Calculations on Sr₂Ni₉Zn (space group Cmmm, No. 65) with r2SCAN yield a unit cell volume (24 atoms) of 346.1 Å³.
Calculations on NaAlSi₃As₂ (space group R3m, No. 160) with r2SCAN yield a cell volume (hexagonal axes) of 461.4 Å³, a number of formula units Z of 3 and a volume per atom of 21.97 Å³.